Computed values

r2SCAN gives the (0001) surface of YHf2N3 in P-3m1 (ending in half a plane of Y over N) a work function of 3.61 eV. r2SCAN gives a (221) slab of Ca₈N₅ in #12 a work function of 2.53 eV. r2SCAN predicts that the (01-12) surface of SmAu3Al7 in R-3c (ending in Al over Al and AuAl) has a work function of 4.00 eV. r2SCAN gives the (001) surface of Nb2NiAs in P21/m (no spin) a work function of 3.39 eV.